DFT results

r2SCAN+rVV10 predicts that RuSnSi2As5 (P-1, No. 2) has a unit cell volume (18 atoms) of 371.2 Å³.
CHGNet 0.3.0+D3(BJ) (machine-learned potential) predicts that perovskite BaZrS3 (Pnma, No. 62) has a unit cell volume (20 atoms) of 492.4 Å³.
PBE+D3(BJ) gives GeSi2O6 (C222, No. 21) a unit cell volume of 264.4 Å³ and a number of atoms in the cell of 18.
r2SCAN+rVV10 predicts that ScInTe2 (R-3m, No. 166) has a unit cell volume (hexagonal axes, 12 atoms) of 362.8 Å³ and a volume per atom of 30.23 Å³.